DFT results

compound & symmetry & theory & bulk modulus K [GPa] \\
\hline
AlWTa6 & Pm-3 & DFT-r2SCAN & 206 \\